Computed values

[r2SCAN with HSE06 band edges] Zn₂SrO₃ (space group Immm, orthorhombic), point defect Cl_O, site 2c at 0.5 0.5 0, in the growth that favours it most (remark: further charges may be stable): formation energy at the VBM for charge state 0 = 2.81 eV
[r²SCAN] Li8TaNb7O24 (space group R3), self-trapped hole: polaron self-trapping energy = 0.76 eV, level position above the VBM = 2.13 eV, distortion energy E_dist = 1.37 eV
[r²SCAN] AgCuSr₂P₂ (space group P6̄m2, hexagonal): conduction-band density-of-states effective mass = 2.8 m_0, Nc at 300 K = 1.2e+20 cm⁻³, spacing of the two lowest CBs = 0.12 eV, valence-band hole effective mass = 0.22 m_0, hole DOS mass mdh = 0.46 m_0, effective density of states in the valence band at 300 K = 7.9e+18 cm⁻³
[r2SCAN+rVV10] YGdI₆ (space group C2, monoclinic): number of electrons in occupied 5d states per Gd atom = 1.8, number of electrons in occupied 4f states per Gd atom = 7.1, DOS-weighted average of E − E_VBM over occupied Gd 4f states = -4.55 eV, number of electrons in occupied 4d states per Y atom = 1.8, number of electrons in occupied 5p states per I atom = 5.3, DOS-weighted average of E − E_VBM over occupied I 5p states = -1.40 eV
[MACE-MPA-0 (machine-learned potential)] RhCs₄O₄ (space group C2/m, monoclinic) (remark: without LO-TO splitting): top zone-centre optical mode = 615 cm-1
[r2SCAN+rVV10] F-43m BeTe(110) on P-4m2 InGaP2(112) [zincblende (110)] (remark: not checked against measurements): valence band offset ΔEv (positive if lower in InGaP₂) = 0.21 eV, conduction band offset ΔEc (positive if lower in InGaP₂) = 0.86 eV
[r²SCAN] Ti₄N (space group Pm3̄m, cubic): 3d-projected local density of states at the Fermi level per eV per titanium atom = 0.62, 2p-projected local density of states at the Fermi level per eV per nitrogen atom = 0.020
[BEEF-vdW] RuAgCo2Al4 (space group I4/mmm) (remark: without LO-TO splitting): top zone-centre optical mode = 360 cm-1
[r²SCAN] Na2HgGeTeSSe2 (space group P1): formation energy from the elements = -0.7 eV/atom
[r²SCAN] ordered Mg₂Ga₀.₅Al₀.₅ (space group Amm2, orthorhombic): ρλ along the worst axis = 10.2 ×10⁻¹⁶ Ω m²
[r²SCAN] Pd₃Sr₂O₈ (space group C2/m, monoclinic): average on-site harmonic force constant for strontium = 133 N/m, average on-site harmonic force constant for palladium = 564 N/m, average on-site harmonic force constant for oxygen = 209 N/m
[r2SCAN+rVV10] Ca4Bi3 (space group I-43d): unscreened intraband plasma energy = 1.91 eV, lowest volume plasmon energy Ep = 12.61 eV, αs (opaque sample) = 65 %, visible transmittance T_vis at a film thickness of 10 nm = 45 %, mean ε2 over 800–2500 nm (interband only, no Drude term) = 12
[r²SCAN] Al₉Co₂Sr (space group P6/mmm, hexagonal): modulus of rigidity (G) = 68 GPa, Young's modulus of elasticity = 163 GPa
[MACE-MPA-0 (machine-learned potential)] ordered Ge₁.₂₅Si₁.₇₅C (space group Pm, monoclinic): lowest ω_opt(Γ) (< 0 if imaginary) = 76.33 cm-1
[r²SCAN] LaLiNI (space group R3m, rhombohedral): mean atomic volume = 24 Å^3/atom
[r²SCAN] Cr₂Hf₂C₃ (space group C2/m, monoclinic), (001) surface, terminated by Cr over C: μ_loc (topmost Cr atoms) = 2.12 Bohr magnetons